Calculated properties

* BaTiO3 in #38: PBEsol unit cell volume (10 atoms) 128.5 Å³, volume per atom 12.85 Å³
* KCaBO3 in C2/c: r2SCAN unit cell volume 321.8 Å³, number of formula units Z 4
* Tl2Sn2S3 in #15: r2SCAN+rVV10 unit cell volume (28 atoms) 763.3 Å³
* Rb2Cu2SnTe4 in Fmm2: r2SCAN unit cell volume 1141 Å³, number of atoms in the cell 36
* InGaN2 in #156: MACE-MPA-0 (machine-learned potential) unit cell volume (4 atoms) 55.32 Å³
* TaMo3ReS10 in #8: rVV10 volume of the unit cell 558.9 Å³, number of atoms in the cell 30, volume per atom 18.63 Å³
* HfGe3O8 in #12: HSE06 unit cell volume 241.7 Å³, number of atoms in the cell 24
* Pb3MgSnS5 in R3m: r2SCAN conventional cell volume (hexagonal axes, 30 atoms) 732.4 Å³
* CuTlSe2 in I-42d: PBE conventional cell volume (Z = 4) 427.6 Å³
* Zr4TiZn in #123: r2SCAN+SOC volume of the conventional unit cell 124.4 Å³, number of atoms in the cell 6
* Zn5S3Se2 in #160: PBE cell volume V (hexagonal axes) 646.5 Å³, number of formula units Z 3, volume per atom 21.55 Å³
* Al4SeS3 in P3m1: PET-OMat-S+D3(BJ) (machine-learned potential) volume of the conventional unit cell 177.5 Å³, number of formula units Z 1, volume per atom 22.18 Å³
* CdPtSn in #216: HSE06 unit-cell volume (12 atoms) 259.9 Å³
* Ni10Co7Fe6Si7O40 in #6: r2SCAN volume of the conventional unit cell 679.0 Å³, number of formula units Z 1
* P4Se3O4 in #38: HSE03 (remark: doubtful: it relaxed to a cell whose proportions differ from the given one's by over 8%) unit cell volume 506.8 Å³, number of atoms in the cell 22, volume per atom 23.04 Å³
* Ta5Pt3 in #65: PBEsol cell volume V (16 atoms) 263.4 Å³